DFT results

IrO3F in P-1 was studied in r2SCAN+rVV10, where its cell volume per atom equals 13.0 Å^3/atom.
A tantalum-on-copper substitution in wurtzite-stannite CdCu2SiS4 (1 of 8 replaced) was studied in Hartree-Fock, where its theoretical highest occupied to lowest unoccupied eigenvalue gap equals 5.002 eV.
Al2SrS4(011) surface in Cccm (top layer 2 S, then Al) was studied in r²SCAN, where its energy of occupied surface states above the valence band maximum equals 0.18 eV and its directionally averaged tensile surface stress equals 0.9 N/m.
TaRuSrO6 in P312 was studied in r²SCAN, where its modulus of the ruthenium nuclear quadrupole coupling e²Qq/h equals 1.82 MHz, its highest Ru NQR frequency equals 0.513 MHz, its EFG Vzz (Ta) equals 9.20 ×10²¹ V/m², its quadrupole asymmetry parameter for tantalum equals 0.01, its modulus of the tantalum nuclear quadrupole coupling e²Qq/h equals 705 MHz and its highest Ta NQR frequency equals 151 MHz.
Electrons in Ag5InF8 in C2/m was studied in r2SCAN+SOC (remark: The undoped crystal's own electrons and holes change the coefficient by 10 μV/K or more up to 10¹⁸ per cm³ at 900 K, and the second set's often at heavier doping and lower temperature too. Those values hang on the gap, and on giving electrons and holes the same relaxation time. r2SCAN usually makes a gap too narrow. HSE06 gives these bands a gap of 2.23 eV), where its (S²σ/τ)_max at room temperature equals 3.0 ×10¹⁰ W/(m K² s), its (S²σ/τ)_max at T = 600 K equals 8.3 ×10¹⁰ W/(m K² s) and its (S²σ/τ)_max at T = 900 K equals 15 ×10¹⁰ W/(m K² s).
TiNbMoCo in F-43m was studied in r²SCAN, where its number of 3d electrons per titanium atom in filled states equals 2.8, its occupied Ti 3d band centre relative to EF equals -1.95 eV, its number of 4d electrons per niobium atom in filled states equals 4.3, its occupied Nb 4d band centre relative to EF equals -2.53 eV, its number of 4d electrons per molybdenum atom in filled states equals 5.5 and its occupied Mo 4d band centre relative to EF equals -2.07 eV.
Within r2SCAN+rVV10 with HSE06 band edges, Y on Cd's site in zinc-blende CdTe in F-43m (in the growth that favours it most) (remark: further charges may be stable) is found to have an E_form at the VBM (q = +1) of 0.00 eV and an E_form at the VBM (q = 0) of 1.56 eV.
Within r2SCAN+U, Ac2CeK3O6 in C2/m is found to have an energy separation to the next valence band of the same spin of 2.72 eV and an absolute energy difference between the majority- and minority-spin VBMs of 2.74 eV.
VMg6O8 in Fm-3m was studied in GW (G0W0@r2SCAN), where its theoretical energy band gap equals 2.34 eV.
Within DFT-LDA, Hf4Ti2SiGe3 in Amm2 (-2.4% uniaxial strain along [100]) is found to have a N(E) within ~0.2 eV of EF of 0.870 states/eV per atom.
Within r2SCAN+SOC, CB electrons in SnSr2SeS3 in Ama2 is found to have a (PF/τ)_max (300 K, abs(S) ≥ 100 μV/K) of 2.5 ×10¹⁰ W/(m K² s).
Hg3Cd4MgSe8 in P3m1 (using the MgCd4Hg3S8 cell parameters) was studied in HSE, where its theoretical direct gap Eg,dir equals 0.997 eV.
Within r2SCAN+rVV10, CdAgK2Cl5 in Cmc21 is found to have a me* of 0.44 mₑ.
InPt2Ge in Pmmn was studied in r²SCAN, where its number of 5d electrons per platinum atom in filled states equals 9.0, its occupied Pt 5d band centre relative to EF equals -3.85 eV, its number of 5s electrons per indium atom in filled states equals 1.2, its occupied In 5s band centre relative to EF equals -5.90 eV, its number of 5p electrons per indium atom in filled states equals 1.9 and its occupied In 5p band centre relative to EF equals -3.85 eV.
SnAg2BaTe4 in I222 was studied in r2SCAN+rVV10, where its Fermi-level density of states equals 0.032 per eV per atom.
Si on B's site in BiB3O6 in Pca21 (site 4a at 0.07 0.67 0.55) was studied in r2SCAN with HSE06 band edges (remark: further charges may be stable), where its zero-phonon transition energy for hole capture by the q = 0 defect equals 4.55 eV, its Franck-Condon shift dFC for capture of a hole by a center of charge 0 equals 1.22 eV, its mean phonon energy ħω for hole capture at q = 0 equals 68 meV, its classical barrier ΔEb for non-radiative hole capture in the 0 charge state equals 2.29 eV, its photoluminescence peak energy for radiative recombination of a valence-band hole with the defect in charge state 0 equals 3.34 eV and its 300 K emission peak width (FWHM) for capture of a VBM hole by the 0 charge state equals 0.73 eV.
The copper vacancy in CdCu2SiTeSe3 in Cm was studied in HSE, where its trap level Et − Ev (−1/0) equals 0.06 eV and its trap depth Ec − Et (−1/0) equals 1.32 eV.
RbOsB2O6 in R-3 was studied in r²SCAN, where its bulk modulus equals 62 GPa.
SnAlV4 in Cmmm was studied in r²SCAN, where its Fermi-level density of states equals 0.82 per eV per atom.
Within HSE, a rhodium-on-zirconium substitution in glassy O0.6667Zr0.3333 (remark: this method missed its lab check; a learned potential made the glass) is found to have a standard deviation of the site distribution of vertical levels for the +1 to 0 transition, referenced to the valence band top of 1.17 eV, a standard deviation of the site distribution of vertical levels for the 0 to +1 transition, referenced to the valence band top of 0.12 eV, a standard deviation of the site distribution of vertical levels for the 0 to -1 transition, referenced to the valence band top of 0.27 eV, a standard deviation of the site distribution of vertical levels for the -1 to 0 transition, referenced to the valence band top of 0.19 eV, a standard deviation of the site distribution of vertical levels for the -1 to -2 transition, referenced to the valence band top of 0.16 eV and a standard deviation of the site distribution of vertical levels for the -2 to -1 transition, referenced to the valence band top of 0.22 eV.
Within r²SCAN, AuAg4Ca in R3m is found to have a N(E) within ~0.4 eV of EF of 0.373 states/eV per atom, a highest phonon frequency at q = 0 for the cell used in the calculation of 236.6 cm-1 and an E_mix (ref. CaAu5 and CaAg5, both F-43m) of -34.43 meV/atom.
Within r²SCAN, IrPdCuS4 in Imma is found to have a single-crystal elastic constant C44 of 50.8 GPa, a single-crystal elastic constant C55 of 48.8 GPa and a single-crystal elastic constant C66 of 43.5 GPa.
Ni2BiYO6 in R3 was studied in r2SCAN+U, where its u_rms of Y along c at 298 K equals 0.075 Å, its u_rms,⊥c(Y, 298 K) equals 0.070 Å, its u_rms of Bi along c at 298 K equals 0.062 Å, its u_rms,⊥c(Bi, 298 K) equals 0.057 Å, its u_rms of Ni along c at 298 K equals 0.072 Å and its u_rms,⊥c(Ni, 298 K) equals 0.067 Å.
Ga on Sn's site next to Ta on Sn's site in rutile SnO2 in P42/mnm was studied in HSE, where its trap level Et − Ev (0/+1) equals 0.34 eV and its trap depth Ec − Et (0/+1) equals 2.50 eV.